We ran DFT-r2SCAN on CaFeIrC₂ (No. 8) (remark: metallic, and in good metals electrons carry most of the heat) and found that its Pugh ratio (K/G) is 2.49, its longitudinal sound velocity is 4.56 km s⁻¹, its shear wave velocity is 2.33 km s⁻¹, its average acoustic velocity is 2.61 km s⁻¹, its Debye temperature is 327 K and its minimum lattice thermal conductivity is 0.91 W/m-K.
When HgZn₂SeTe₂ (No. 44) (+1% uniaxial strain along [010]) is calculated with BEEF-vdW (remark: doubtful: the gap is so narrow that the bands may be crossed or inverted), the theoretical Eg (direct) is 0.033 eV.